Within HSE06, a (010) slab of alpha-Ca3Al2N4 (outermost layer N, subsurface CaAl, from the bulk band edges) is found to have a surface EA of 0.37 eV.
Within PBEsol, a (11-20) slab of Pb3Sn2S2Se3 [R3m, #160] (8.4 Å film) (remark: doubtful: the cells may differ in a second way, such as a distortion that only some of them made, so their differences needn't come from the stated change) is found to have a surface EA of 3.60 eV.
A (21-30) slab of octalithium silicate [P6_3cm, #185] (outermost layer LiO (out of Li2O), subsurface LiO (out of Li2O), Li (out of Li2O), Li3O3, Li (out of Li2O) and Li, from the bulk band edges) was studied in r2SCAN, where its surface EA equals -0.17 eV.
Within r2SCAN, a (001) slab of high-pressure delta-vanadia (outermost layer O, subsurface O, from the bulk band edges) is found to have a surface EA of 6.26 eV. Experiment gives V2O5 (Pmmn) a surface electron affinity of 6.46 eV.
A (010) slab of disilver trioxide [Fdd2, #43] (outermost layer O, subsurface Ag, from the bulk band edges) was studied in r2SCAN, where its surface EA equals 6.11 eV.
Within r2SCAN+rVV10, a (10-2) slab of monoclinic MnSb2S4 [C2/m, #12] (outermost layer S, subsurface S, S and Sb, from the bulk band edges) is found to have a surface EA of 4.18 eV.
Within HSE06, a (010) slab of Y5Co2O12 [P1, #1] (outermost layer 2 Y, subsurface 4 O, from the bulk band edges) is found to have a surface EA of 2.85 eV.
Within HSE06, a (112) slab of tetragonal Rb2KScF6 (outermost layer 2 F, subsurface F, from the bulk band edges) is found to have a surface EA of 0.65 eV.
A (010) slab of MnSO3·3H2O [P2_1/c, #14] (outermost layer O (out of O2H), subsurface H, H, OH (out of O2H) and S, from the bulk band edges) was studied in r2SCAN+U+rVV10, where its surface EA equals 1.06 eV.
Within LDA, a 2D sheet of germanium monotelluride [R-3m, #166] (1 layer) is found to have a surface EA of 4.14 eV. In the lab, GeTe (R3m) shows a surface electron affinity of 4.2 eV (2e+20 carriers per cm³, from Al-Al2O3-GeTe junction, tunnelling).
A (010) slab of CuPdBiSe3 [P2_12_12_1, #19] (4.0 Å film) was studied in r2SCAN, where its surface EA equals 4.91 eV.
A (010) slab of orthorhombic aluminium molybdate (outermost layer 4 O, subsurface Mo and 2 Mo, from the bulk band edges) was studied in HSE06, where its surface EA equals 5.78 eV.
A (010) slab of MgCd2Te3 [Cc, #9] (outermost layer Cd2Te2, subsurface MgCdTe2, from the bulk band edges) was studied in HSE06, where its surface EA equals 3.87 eV.
Within r2SCAN+rVV10, the (110) surface of CdBeTe2 [Pmc21] (ending in CdBeTe over Te, from the bulk band edges) is found to have a surface EA of 3.35 eV.
A (001) slab of SrLuCuSe3 [Cmcm, #63] (outermost layer half a layer of SrCuSe, subsurface Se, from the bulk band edges) was studied in r2SCAN, where its surface EA equals 3.39 eV.
Within PBEsol, the (11-20) surface of AgGaTe2 [R3m] (6.7 Å film) is found to have a surface EA of 4.72 eV.
Within LDA, a (100) slab of KNa2P [Pmmn, #59] (9.8 Å film) is found to have a surface EA of 3.08 eV.
Within r2SCAN, the (110) surface of Mg3BN3 [P4/mmm] (ending in Mg3BN3 over Mg3BN3, from the bulk band edges) is found to have a surface EA of 2.82 eV.
Within PBEsol, a (110) slab of Sr2ZnPAs [Cmc2_1, #36] (12.2 Å film) is found to have a surface EA of 2.01 eV.
Within r2SCAN+rVV10, a (110) slab of C12H16AgBF4N4O2 [P-4, #81] (outermost layer F, subsurface HF, AgB, F (out of HF) and N, from the bulk band edges) is found to have a surface EA of 2.52 eV.
A (001) slab of HfTi2Ni4Sb4 [I-42m, #121] (outermost layer HfSb2, subsurface 2 Ni, from the bulk band edges) was studied in HSE06, where its surface EA equals 3.99 eV.
Within HSE06, a (010) slab of Pb4SnSe2Te3 [C2/m, #12] (8.9 Å film) is found to have a surface EA of 3.55 eV.
A (100) slab of orthorhombic silicon(IV) sulfide [Ibam, #72] (outermost layer S, subsurface Si, from the bulk band edges) was studied in r2SCAN+rVV10, where its surface EA equals 3.33 eV.
Within r2SCAN, a (110) slab of CuMg2InS4 [I-42m, #121] (outermost layer S, subsurface 2 Mg, from the bulk band edges) is found to have a surface EA of 3.84 eV.